Calculated properties

AsCa2I (R-3m) (calculated at 600 K) was studied in r2SCAN+rVV10, where its frequency below which heat is carried in 100 nm grains (50%) equals 61 cm-1 and its frequency below which heat is carried in 100 nm grains (90%) equals 180 cm-1.

BaGa2Mg2N4 (Cm) (calculated at 600 K) was studied in r2SCAN meta-GGA, where its frequency below which heat is carried in 100 nm grains (50%) equals 84 cm-1 and its frequency below which heat is carried in 100 nm grains (90%) equals 303 cm-1.